Computed values

r2SCAN meta-GGA predicts that CmTeF [P4/nmm, tetragonal] has a Cm–F nearest-neighbor distance of 2.58 Å and a Cm–Te nearest-neighbor distance of 3.18 Å.
PET-OMat-S (machine-learned potential) gives Ta5Mo3 [P4/mmm] a second-order elastic constant C44 of 41.05 GPa, a highest zone-center phonon frequency of the computed cell of 221.2 cm⁻¹, a ν_H of 0.379, an isotropic aggregate V_P of 4.461 km/s, a polycrystalline transverse sound velocity of 1.968 km/s and an elastic Debye temperature θ_D of 256.4 K.